DFT results

formula  space group  case  functional  remark  result
BaAg2TiS4  I222  electrons  r2SCAN + SOC  The undoped crystal's own electrons and holes change the coefficient by 10 μV/K or more up to 10¹⁸ per cm³ at 600 K and up to 10¹⁹ at 900 K, and the second set's often at heavier doping and lower temperature too. Those values, of which some even have their sign reversed, hang on the gap, and on giving electrons and holes the same relaxation time. r2SCAN usually makes a gap too narrow. HSE06 gives these bands a gap of 1.25 eV  peak thermoelectric power factor per relaxation time at 300 K 5.3 ×10¹⁰ W/(m K² s); peak thermoelectric power factor per relaxation time at 600 K 15 ×10¹⁰ W/(m K² s); peak thermoelectric power factor per relaxation time at 900 K 23 ×10¹⁰ W/(m K² s)
rhombohedral ordered Mg0.8Hg0.2S  R3m, No. 160  CB electrons  r2SCAN + SOC  -  peak thermoelectric power factor per relaxation time at 300 K 2.5 ×10¹⁰ W/(m K² s); peak thermoelectric power factor per relaxation time at 600 K 5.7 ×10¹⁰ W/(m K² s); peak thermoelectric power factor per relaxation time at 900 K 8.5 ×10¹⁰ W/(m K² s)
rhombohedral Sr2NH  R-3m, No. 166  hole carriers  r2SCAN + SOC  The holes are so heavy that they may hop rather than move in bands, which the calculation assumes  peak thermoelectric power factor per relaxation time at 300 K 18 ×10¹⁰ W/(m K² s); peak thermoelectric power factor per relaxation time at 600 K 22 ×10¹⁰ W/(m K² s); peak thermoelectric power factor per relaxation time at 900 K 24 ×10¹⁰ W/(m K² s)
hexagonal Ba3Ti3O6(BO3)2  P-62m, No. 189  CB electrons  r2SCAN + SOC  -  peak thermoelectric power factor per relaxation time at 300 K 6.9 ×10¹⁰ W/(m K² s); peak thermoelectric power factor per relaxation time at 600 K 15 ×10¹⁰ W/(m K² s); peak thermoelectric power factor per relaxation time at 900 K 19 ×10¹⁰ W/(m K² s)
tetragonal MgGa2SiAs4  I-42m, No. 121  hole carriers  HSE06 + SOC  -  peak thermoelectric power factor per relaxation time at 300 K 8.8 ×10¹⁰ W/(m K² s); peak thermoelectric power factor per relaxation time at 600 K 33 ×10¹⁰ W/(m K² s); peak thermoelectric power factor per relaxation time at 900 K 61 ×10¹⁰ W/(m K² s)
orthorhombic ordered Mg0.5Zn0.5Se  Pna21, No. 33  hole carriers  r2SCAN + SOC  -  peak thermoelectric power factor per relaxation time at 300 K 7.1 ×10¹⁰ W/(m K² s); peak thermoelectric power factor per relaxation time at 600 K 19 ×10¹⁰ W/(m K² s); peak thermoelectric power factor per relaxation time at 900 K 33 ×10¹⁰ W/(m K² s)
rhombohedral BiInO3  R3c, No. 161  CB electrons  r2SCAN + SOC  -  peak thermoelectric power factor per relaxation time at 300 K 15 ×10¹⁰ W/(m K² s); peak thermoelectric power factor per relaxation time at 600 K 29 ×10¹⁰ W/(m K² s); peak thermoelectric power factor per relaxation time at 900 K 33 ×10¹⁰ W/(m K² s)
hexagonal Li2Sb  P-62c, No. 190  CB electrons  r2SCAN + SOC  The undoped crystal's own electrons and holes change the coefficient by 10 μV/K or more up to 10²¹ per cm³ at 300 K, up to 10²⁰ at 600 K and up to 10²⁰ at 900 K, and the second set's often at heavier doping and lower temperature too. Those values, of which some even have their sign reversed, hang on the overlap, and on giving electrons and holes the same relaxation time. r2SCAN can close a real gap. HSE06 gives these bands no gap  peak thermoelectric power factor per relaxation time at 300 K 3.8 ×10¹⁰ W/(m K² s); peak thermoelectric power factor per relaxation time at 600 K 13 ×10¹⁰ W/(m K² s); peak thermoelectric power factor per relaxation time at 900 K 30 ×10¹⁰ W/(m K² s)
Ba3ScTe5  P63/mcm  holes  HSE06 + SOC  -  peak thermoelectric power factor per relaxation time at 300 K 0.59 ×10¹⁰ W/(m K² s); peak thermoelectric power factor per relaxation time at 600 K 0.066 ×10¹⁰ W/(m K² s); peak thermoelectric power factor per relaxation time at 900 K 0.11 ×10¹⁰ W/(m K² s)
monoclinic Cu2ZnSnSe3S  Cm, No. 8  CB electrons  HSE06 + SOC  -  peak thermoelectric power factor per relaxation time at 300 K for a thermopower magnitude of 100 μV/K or more 1.2 ×10¹⁰ W/(m K² s); peak thermoelectric power factor per relaxation time at 600 K for a thermopower magnitude of 100 μV/K or more 4.3 ×10¹⁰ W/(m K² s); peak thermoelectric power factor per relaxation time at 900 K for a thermopower magnitude of 100 μV/K or more 21 ×10¹⁰ W/(m K² s)
orthorhombic SrMg2CrN4  Pmn21, No. 31  hole carriers  HSE06 + SOC  -  peak thermoelectric power factor per relaxation time at 300 K 12 ×10¹⁰ W/(m K² s); peak thermoelectric power factor per relaxation time at 600 K 32 ×10¹⁰ W/(m K² s); peak thermoelectric power factor per relaxation time at 900 K 43 ×10¹⁰ W/(m K² s)
AgCdGaTe3  Cm  electrons  HSE06 + SOC  -  peak thermoelectric power factor per relaxation time at 300 K for a thermopower magnitude of 100 μV/K or more 1.2 ×10¹⁰ W/(m K² s); peak thermoelectric power factor per relaxation time at 600 K for a thermopower magnitude of 100 μV/K or more 17 ×10¹⁰ W/(m K² s)
triclinic Ba3Si2B6O16  P-1, No. 2  CB electrons  HSE06 + SOC  -  peak thermoelectric power factor per relaxation time at 300 K 3.1 ×10¹⁰ W/(m K² s); peak thermoelectric power factor per relaxation time at 600 K 7.4 ×10¹⁰ W/(m K² s); peak thermoelectric power factor per relaxation time at 900 K 11 ×10¹⁰ W/(m K² s)
trigonal SrCaMgF6  P-31c, No. 163  hole carriers  r2SCAN + SOC  The holes are so heavy that they may hop rather than move in bands, which the calculation assumes  peak thermoelectric power factor per relaxation time at 300 K 11 ×10¹⁰ W/(m K² s)
GaAl7O12  R-3  holes  HSE06 + SOC  -  peak thermoelectric power factor per relaxation time at 300 K 14 ×10¹⁰ W/(m K² s); peak thermoelectric power factor per relaxation time at 600 K 18 ×10¹⁰ W/(m K² s); peak thermoelectric power factor per relaxation time at 900 K 19 ×10¹⁰ W/(m K² s)
weberite-type Ag2Te2O7  -  CB electrons  r2SCAN + SOC  The undoped crystal's own electrons and holes change the coefficient by 10 μV/K or more up to 10²⁰ per cm³ at 300 K, up to 10²⁰ at 600 K and up to 10²⁰ at 900 K, and the second set's often at heavier doping and lower temperature too. Those values hang on the overlap, and on giving electrons and holes the same relaxation time. r2SCAN can close a real gap. HSE06 gives these bands a gap of 0.65 eV  peak thermoelectric power factor per relaxation time at 300 K 4.3 ×10¹⁰ W/(m K² s); peak thermoelectric power factor per relaxation time at 600 K 9.7 ×10¹⁰ W/(m K² s); peak thermoelectric power factor per relaxation time at 900 K 16 ×10¹⁰ W/(m K² s)
InSbSe4  P2/m  holes  HSE06 + SOC  -  peak thermoelectric power factor per relaxation time at 300 K for a thermopower magnitude of 100 μV/K or more 8.6 ×10¹⁰ W/(m K² s)
tetragonal MgGa2SnAs4  I-42m, No. 121  CB electrons  HSE06 + SOC  -  peak thermoelectric power factor per relaxation time at 300 K for a thermopower magnitude of 100 μV/K or more 1.1 ×10¹⁰ W/(m K² s); peak thermoelectric power factor per relaxation time at 600 K for a thermopower magnitude of 100 μV/K or more 8.4 ×10¹⁰ W/(m K² s)
tetragonal CuAlTe2  I-42d, No. 122  hole carriers  r2SCAN + SOC  -  peak thermoelectric power factor per relaxation time at 300 K 6.0 ×10¹⁰ W/(m K² s); peak thermoelectric power factor per relaxation time at 600 K 21 ×10¹⁰ W/(m K² s); peak thermoelectric power factor per relaxation time at 900 K 42 ×10¹⁰ W/(m K² s)
orthorhombic BaAuSeF  Cmme, No. 67  hole carriers  r2SCAN + SOC  -  peak thermoelectric power factor per relaxation time at 600 K for a thermopower magnitude of 100 μV/K or more 10 ×10¹⁰ W/(m K² s); peak thermoelectric power factor per relaxation time at 900 K for a thermopower magnitude of 100 μV/K or more 20 ×10¹⁰ W/(m K² s)
rhombohedral BiSiSe3  R-3, No. 148  CB electrons  HSE06 + SOC  -  peak thermoelectric power factor per relaxation time at 300 K for a thermopower magnitude of 100 μV/K or more 2.2 ×10¹⁰ W/(m K² s); peak thermoelectric power factor per relaxation time at 600 K for a thermopower magnitude of 100 μV/K or more 8.0 ×10¹⁰ W/(m K² s); peak thermoelectric power factor per relaxation time at 900 K for a thermopower magnitude of 100 μV/K or more 19 ×10¹⁰ W/(m K² s)
Y3NbO7  C2221  holes  HSE06 + SOC  -  peak thermoelectric power factor per relaxation time at 300 K 6.2 ×10¹⁰ W/(m K² s); peak thermoelectric power factor per relaxation time at 600 K 17 ×10¹⁰ W/(m K² s); peak thermoelectric power factor per relaxation time at 900 K 22 ×10¹⁰ W/(m K² s)
orthorhombic Bi2O2(SeO4)  Ccce, No. 68  hole carriers  r2SCAN + SOC  -  peak thermoelectric power factor per relaxation time at 300 K 15 ×10¹⁰ W/(m K² s); peak thermoelectric power factor per relaxation time at 600 K 25 ×10¹⁰ W/(m K² s); peak thermoelectric power factor per relaxation time at 900 K 29 ×10¹⁰ W/(m K² s)
NaNbO3  R3c  holes  HSE06 + SOC  -  peak thermoelectric power factor per relaxation time at 300 K 40 ×10¹⁰ W/(m K² s); peak thermoelectric power factor per relaxation time at 600 K 65 ×10¹⁰ W/(m K² s); peak thermoelectric power factor per relaxation time at 900 K 76 ×10¹⁰ W/(m K² s)